DFT results

Y5CoZn4 [P4/mmm]; r2SCAN; cell volume per atom: 22 Å³/atom